Simulation summary

Within PET-MAD-S 1.6 (machine-learned potential), In2SiS (I-42d) is found to have a unit cell volume (16 atoms) of 432.7 Å³ and a volume per atom of 27.05 Å³. Within r²SCAN, Co<sub>8</sub>AlSi<sub>4</sub> (R-3m, rhombohedral) is found to have a conventional cell volume (hexagonal axes) of 415.0 Å³ and a number of atoms in the cell of 39. Within r2SCANh, InAl<sub>4</sub>P<sub>5</sub> (I-4, tetragonal) is found to have a volume of the unit cell of 427.2 Å³, a number of atoms in the cell of 20 and a volume per atom of 21.36 Å³. In<sub>4</sub>Al<sub>2</sub>NSb<sub>5</sub> (Pm, monoclinic) was studied in rev-vdW-DF2, where its cell volume (12 atoms) equals 363.1 Å³. K<sub>2</sub>Ti<sub>4</sub>O<sub>9</sub> (C2/m, monoclinic) was studied in r²SCAN, where its volume of the unit cell (Z = 4) equals 797.4 Å³. TiNBr (R-3m, rhombohedral) was studied in HSE06+D3(BJ), where its unit cell volume (hexagonal axes) equals 276.8 Å³, its number of formula units Z equals 6 and its volume per atom equals 15.38 Å³. Within GGA-PBEsol, La<sub>2</sub>MnAlO<sub>6</sub> (P4/mmm, tetragonal) is found to have a unit-cell volume of 110.2 Å³, a number of atoms in the cell of 10 and a volume per atom of 11.02 Å³. LaBi<sub>7</sub>Si<sub>8</sub>O<sub>28</sub> (C2, monoclinic) was studied in r2SCANh, where its volume of the unit cell (Z = 2) equals 1222 Å³ and its volume per atom equals 13.89 Å³. ScAl<sub>2</sub>N<sub>3</sub> (Cm, monoclinic) was studied in PET-OMAD-S (machine-learned potential), where its cell volume equals 279.2 Å³ and its number of atoms in the cell equals 24. Sr23YbZr4O32 (Cmmm) was studied in r²SCAN, where its cell volume (Z = 2) equals 2074 Å³. Lu<sub>5</sub>YNiCu<sub>3</sub> (P4mm, tetragonal) was studied in r²SCAN, where its unit-cell volume (10 atoms) equals 211.5 Å³ and its volume per atom equals 21.15 Å³. CuCd<sub>3</sub>Os<sub>4</sub>O<sub>13</sub>F (Cm, monoclinic) was studied in r2SCAN+U, where its cell volume V (44 atoms) equals 521.8 Å³ and its volume per atom equals 11.86 Å³. MoCo<sub>3</sub> (Pmmn, orthorhombic) was studied in SevenNet-0 (machine-learned potential), where its unit cell volume (Z = 2) equals 92.80 Å³. Mn<sub>2</sub>MoO<sub>4</sub> (Fd-3m, cubic) was studied in r2SCAN+U, where its cell volume V equals 680.4 Å³, its number of atoms in the cell equals 56 and its volume per atom equals 12.15 Å³. t-Te was studied in rev-vdW-DF2, where its volume of the conventional unit cell (3 atoms) equals 100.3 Å³. K<sub>2</sub>MnTe<sub>2</sub> (Ibam, orthorhombic) was studied in GGA-PBE, where its cell volume equals 751.2 Å³ and its number of atoms in the cell equals 20. Within r2SCAN+rVV10, Cs<sub>2</sub>Ag<sub>2</sub>HfS<sub>4</sub> (P4<sub>2</sub>/mcm, tetragonal) is found to have a unit cell volume (Z = 2) of 510.1 Å³. Within r2SCAN+rVV10, C<sub>11</sub>H<sub>13</sub>BrO<sub>2</sub>Se (Cc, monoclinic) is found to have a unit cell volume of 1141 Å³ and a number of formula units Z of 4. Mg<sub>4</sub>PtCu (I422, tetragonal) was studied in TM, where its unit cell volume (Z = 2) equals 213.8 Å³. AgSb<sub>2</sub>Te<sub>4</sub> (R-3m, rhombohedral) was studied in r2SCAN+rVV10, where its volume of the conventional unit cell (hexagonal axes) equals 627.5 Å³ and its number of formula units Z equals 3. Ba2NiN2 (Fmmm) was studied in SevenNet-l3i5 (machine-learned potential), where its cell volume equals 440.2 Å³ and its number of atoms in the cell equals 20. Within MACE-MPA-0 (machine-learned potential), ZrTiSi<sub>4</sub> (Amm2, orthorhombic) is found to have a volume of the unit cell of 186.3 Å³, a number of formula units Z of 2 and a volume per atom of 15.52 Å³. RuGa<sub>3</sub> (P4<sub>2</sub>/mnm, tetragonal) was studied in r2SCAN+rVV10, where its unit cell volume equals 278.1 Å³ and its number of formula units Z equals 4. Rb5NaO2Se (P4/mmm) was studied in r2SCAN+rVV10, where its unit cell volume equals 297.8 Å³ and its number of formula units Z equals 1. Within r²SCAN, Th2Re2O11 (I4/mmm) is found to have a conventional cell volume (30 atoms) of 473.4 Å³. Within MACE-MPA-0+D3(BJ) (machine-learned potential), Sc<sub>2</sub>InGaSe<sub>6</sub> (P-6m2, hexagonal) is found to have a cell volume V of 251.9 Å³ and a number of formula units Z of 1. Sn<sub>3</sub>As<sub>2</sub>S<sub>6</sub> (P-3, trigonal) was studied in GGA-PBEsol, where its unit cell volume (11 atoms) equals 270.5 Å³. Within r²SCAN, MgAu<sub>4</sub>Sn<sub>5</sub> (P3m1, trigonal) is found to have a unit cell volume of 234.8 Å³, a number of atoms in the cell of 10 and a volume per atom of 23.48 Å³. Ag<sub>3</sub>Al (Pmmn, orthorhombic) was studied in EAM (force field), where its volume of the conventional unit cell (8 atoms) equals 136.5 Å³. NaSnCl<sub>3</sub> (R3c, rhombohedral) was studied in PET-MAD-S 1.6 (machine-learned potential), where its volume of the unit cell (hexagonal axes) equals 908.9 Å³, its number of formula units Z equals 6 and its volume per atom equals 30.30 Å³. Within SevenNet-l3i5 (machine-learned potential), Ca<sub>2</sub>BiNbO<sub>6</sub> (Pmm2, orthorhombic) is found to have a volume of the conventional unit cell (10 atoms) of 171.9 Å³ and a volume per atom of 17.19 Å³. CaAgAs (P-6m2) was studied in GGA-PBEsol, where its unit cell volume (9 atoms) equals 196.3 Å³.